Ag3OsBr2F6 in C2/m by r2SCAN meta-GGA → energy offset ΔE to the next same-spin valence band 0.00 eV
Ba3Pd2 in P-3m1 by r2SCAN meta-GGA → E_p,mid/E_p,max of the three principal plasma energies 0.94, integrated solar absorptance A_sol of an optically flat surface 57 %, visible light transmission (VLT) at 10 nm film thickness 45 %, Q_LSP (−ε′/ε″) at 633 nm 0.00, R at 633 nm 35 %, ΔR between polarizations at 633 nm 3 points
AuAsOS in P21 by r2SCAN meta-GGA → energy above the convex hull 65 meV per atom, cohesive energy 3.57 eV atom⁻¹, volumetric mass density 5.78 g/cm³, ΔH_f (incl. SOC) -0.536 eV atom⁻¹
interfacial boron impurity on silicon lattice sites, ScSi(010) on Si(001), 1.69×10¹⁴ per cm² by r2SCAN meta-GGA (remark: another sort of site lies lower; a nearly equal site gives another shift; the reference site may not be converged; a lone dopant may differ; an idealized interface; this method failed its lab check) → impurity energy at the interface relative to the Si interior -1.01 eV, E(solute at interface) − E(solute in bulk ScSi) -1.37 eV, partition energy in ScSi relative to Si 0.36 eV
Ba2CrUS6 in C2/m by r2SCAN meta-GGA → per-atom electron population of the occupied Ba(5p) states 6.0, DOS-weighted average of E − E_VBM over occupied Ba 5p states -12.34 eV, per-atom electron population of the occupied Cr(3d) states 4.7, DOS-weighted average of E − E_VBM over occupied Cr 3d states -2.33 eV, per-atom electron population of the occupied U(6d) states 2.9, per-atom electron population of the occupied U(5f) states 2.9
BaTe2O6 (021) in Cmcm by r2SCAN+rVV10 (remark: may be polar) → surface energy γ 1.0 J m⁻²
CdGaCl4 in P-1 by r2SCAN+rVV10 → hole mass along an axis tilted 23° from [11−1] 4.1 m₀, hole mass along an axis tilted 19° from [1−10] 6.8 m₀, hole mass along an axis tilted 4° from [011] 12 m₀
V5Pt in Cmmm by r2SCAN meta-GGA → density of states within about 0.2 eV of the Fermi energy 0.651 states/eV per atom
Pm-3m HoHg(110) on P21/m NbSe3(10-1) by r2SCAN+rVV10 → work of interfacial separation 1.61 J m⁻², shortest film–substrate distance 2.64 angstrom, work function of HoHg minus that of NbSe3 -0.937 eV
langasite-type Sr3Fe3SbSi2O14 by r2SCAN+U → net magnetic moment μ 0.2 μB per atom
W3MoO12 in I4mm, +2% biaxial strain in the (110) plane, other dimensions held by r2SCAN meta-GGA (remark: doubtful) → average electron effective mass 0.27 m₀
La3MnAlSe7 in P63 by HSE06 hybrid DFT → computed smallest direct gap 2.92 eV
NH4CN7 in P21 by r2SCAN+rVV10 → hole effective mass along [100] 4.2 m₀, effective hole mass along the ab-plane normal 32 m₀
BaZrO3 (100) covered by SrSnO3 (010) by r2SCAN+rVV10 → work of interfacial separation 3.08 J m⁻², shortest film–substrate distance 2.04 angstrom, dipole potential step across the interface 1.99 eV
TaSn2 (11-20) in P6222, 6.2 Å film by HSE06 hybrid DFT (remark: doubtful: it includes the strain energy of another functional's geometry) → surface energy γ 1.3 J m⁻²
HfZrNb4N2 in P21/m, 2 + 2 superlattice by MS-PBEl → density of states within about 0.4 eV of the Fermi energy 0.776 states/eV per atom
YTi0.375V0.625O3 in Pnma, random alloy by r2SCAN+U → average volume per atom 11 Å³ per atom
La2Bi2Ti3O12 in I4/mmm by r2SCAN meta-GGA → per-atom electron population of the occupied La(5d) states 1.1, DOS-weighted average of E − E_VBM over occupied La 5d states -2.71 eV, per-atom electron population of the occupied La(4f) states 0.2, DOS-weighted average of E − E_VBM over occupied La 4f states -1.65 eV, per-atom electron population of the occupied Bi(6s) states 1.8, DOS-weighted average of E − E_VBM over occupied Bi 6s states -8.46 eV
Rb4Ce3US8 in R-3m by r2SCAN+rVV10 → mean Bader charge on rubidium atoms 0.80 e, mean Bader charge on cerium atoms 1.87 e, mean Bader charge on uranium atoms 1.96 e, mean Bader charge on sulfur atoms -1.35 e
SrAl3Si in I4mm by DFT (PBEsol) → ΔH_f -0.3 eV atom⁻¹
Ni6Cu3Zn in Cm by r2SCAN meta-GGA → Fermi-level density of states 0.82 per eV per atom
CdI2-type manganese iodide by r2SCAN+U+rVV10 → mean force-constant self-term for Mn 58 N/m, mean force-constant self-term for I 58 N/m
Ba2MgSbAs in Cmc21 by r2SCAN+rVV10 → average electron effective mass 0.40 m₀
Rb3NaW2O8 in P-3m1, P_O (2-fold site), 1 in 16 by r2SCAN+D3(BJ)-ATM (remark: doubtful: it includes the strain energy of another functional's geometry) → ΔE_sub 5.4 eV